Ba3P [R-3m]
functional: r²SCAN+rVV10
field gradient Vzz (P): 1.11 ×10²¹ V/m²
field gradient's asymmetry (P): 0.00

monoclinic Sr₃Zn₄Ga₂ [C2/m]
functional: r²SCAN
field gradient Vzz (Ga): 7.51 ×10²¹ V/m²
field gradient's asymmetry (Ga): 0.18
quadrupole coupling size (Ga): 31.1 MHz
highest NQR line (Ga): 15.6 MHz

Ba2Pd6AuSi [C2/m]
functional: r²SCAN
field gradient Vzz (Ba): 2.10 ×10²¹ V/m²
quadrupole coupling size (Ba): 12.0 MHz
highest NQR line (Ba): 6.05 MHz
field gradient Vzz (Si): -4.95 ×10²¹ V/m²
field gradient's asymmetry (Si): 0.35

FeBeSi [I4mm]
functional: r²SCAN
field gradient Vzz (Si): -3.72 ×10²¹ V/m²
field gradient's asymmetry (Si): 0.00